Computed values

- PrFe₂Si₂ (#139): DFT-r2SCAN ρλ figure of merit along the worst transport axis 23.7 ×10⁻¹⁶ Ω m², degree of spin polarization of the current 79 %
- Fe₅Ni₇ (#12): DFT-r2SCAN ρλ figure of merit along the worst transport axis 13.3 ×10⁻¹⁶ Ω m², degree of spin polarization of the current 78 %
- SrMg₂Pd₂ (#139): DFT-r2SCAN ρλ figure of merit along the worst transport axis 16.9 ×10⁻¹⁶ Ω m²
- TiNbAuGa (#47): DFT-r2SCAN ρλ figure of merit along the worst transport axis 19.4 ×10⁻¹⁶ Ω m²
- La₂Co₂Si₂C (#12): DFT-r2SCAN ρλ figure of merit along the worst transport axis 45.4 ×10⁻¹⁶ Ω m²
- ScCrRh4In2 (P4/mmm): DFT-r2SCAN ρλ figure of merit along the worst transport axis 49.9 ×10⁻¹⁶ Ω m²
- Hf2Pt (I4/mmm): DFT-r2SCAN ρλ figure of merit along the worst transport axis 12.3 ×10⁻¹⁶ Ω m²
- Cr₂Ru₃Ir₃ (#6): DFT-r2SCAN ρλ figure of merit along the worst transport axis 8.92 ×10⁻¹⁶ Ω m², degree of spin polarization of the current 21 %
- Sc₂Pt₆Al₁₅ (#63): DFT-r2SCAN ρλ figure of merit along the worst transport axis 39.2 ×10⁻¹⁶ Ω m²
- ScSnTe₃ (#11): r2SCAN+rVV10 ρλ figure of merit along the worst transport axis 83.8 ×10⁻¹⁶ Ω m²
- CoTi₄Te₈ (#12): r2SCAN+rVV10 ρλ figure of merit along the worst transport axis 72.2 ×10⁻¹⁶ Ω m², degree of spin polarization of the current -2 %
- CsW₂O₆ (#141): r2SCAN+U ρλ figure of merit along the worst transport axis 993 ×10⁻¹⁶ Ω m², degree of spin polarization of the current 100 %